First-principles data

At the HSE06 level, the Co-Pd-Ni compound Co$_{4}$PdNi (P3m1) shows a DOS within ~0.2 eV of E$_{F}$ of 0.289 states/eV per atom, a spin polarisation in the vicinity of the Fermi level of -23.65 % and a largest local spin magnetic moment μ$_{spin}$ of 2.172 Bohr magnetons. According to MS1, MnP-type tungsten phosphide (Pnma) has a DOS within ~0.2 eV of E$_{F}$ of 0.366 states/eV per atom. According to r²SCAN, a (10$\bar{1}$0) slab of SrAu$_{6}$Si (strontium gold silicide) (R$\bar{3}$m) (9.7 Å film) (remark: doubtful) has a DOS within ~0.2 eV of E$_{F}$ of 0.327 states/eV per atom. At the PBEsol level, Ga$_{4}$N$_{3}$As (Cm) shows a DOS within ~0.2 eV of E$_{F}$ of 0.081 states/eV per atom. At the GW (G0W0 from PBEsol) level, WC-type vanadium carbide shows a DOS within ~0.2 eV of E$_{F}$ of 0.807 states/eV per atom and a spin polarisation in the vicinity of the Fermi level of -1.85 %. At the r²SCAN level, Nb3Ag2 (I4/mmm) shows a DOS within ~0.2 eV of E$_{F}$ of 0.637 states/eV per atom. At the r²SCAN level, the Zr-Sc-Cu compound ZrScCu (P4/nmm) shows a DOS within ~0.2 eV of E$_{F}$ of 1.114 states/eV per atom. According to PBEsol, a (100) surface slab of Pd-Au compound Pd$_{5}$Au$_{7}$ (about 13 Å thick ({10-12} on the underlying hexagonal axes), with Ni for the outermost Au) has a DOS within ~0.2 eV of E$_{F}$ of 0.989 states/eV per atom, a spin polarisation in the vicinity of the Fermi level of -39.68 % and a largest local spin magnetic moment μ$_{spin}$ of 0.818 Bohr magnetons. At the PBEsol level, the Mn-Pb compound Mn$_{7}$Pb (Fm$\bar{3}$m) (on the lattice of Mn7Ge) (remark: doubtful) shows a DOS within ~0.2 eV of E$_{F}$ of 1.243 states/eV per atom, a spin polarisation in the vicinity of the Fermi level of 13.38 % and a largest local spin magnetic moment μ$_{spin}$ of 1.637 Bohr magnetons. According to LDA, CaGe$_{2}$Zn$_{2}$ (I4/mmm) has a DOS within ~0.2 eV of E$_{F}$ of 0.338 states/eV per atom. According to LDA, the Hf-Ir-Ag-Al compound Hf$_{3}$IrAg$_{2}$Al$_{3}$ (P$\bar{6}$2m) (at 12 GPa) has a DOS within ~0.2 eV of E$_{F}$ of 0.635 states/eV per atom. According to r²SCAN, the V-Mo compound V$_{5}$Mo$_{2}$ (I4/mmm) (at 10 GPa) has a DOS within ~0.2 eV of E$_{F}$ of 1.113 states/eV per atom. At the r2SCAN-L level, CaCd2In (Fm-3m) (on the lattice of CaAg2In) shows a DOS within ~0.2 eV of E$_{F}$ of 0.318 states/eV per atom. At the optB88-vdW+SOC level, Y2PdCu3Ga4 (P-4m2) shows a DOS within ~0.2 eV of E$_{F}$ of 0.501 states/eV per atom. According to r²SCAN, the (101) surface of MgTi (P4/nmm) (16.4 Å film) has a DOS within ~0.2 eV of E$_{F}$ of 0.665 states/eV per atom. At the PBEsol level, the Mn-Pd compound MnPd (P4/mmm) (remark: not the ground state) shows a DOS within ~0.2 eV of E$_{F}$ of 0.481 states/eV per atom, an average electron speed at the Fermi level of 5.572 10⁵ m/s, a spin polarisation in the vicinity of the Fermi level of -39.90 % and a largest local spin magnetic moment μ$_{spin}$ of 3.928 Bohr magnetons. Experimentally, MnPd (CuAuI type, P4/mmm) has an ordered moment of 4.4 μB (for Mn, 298 K, neutron diffraction).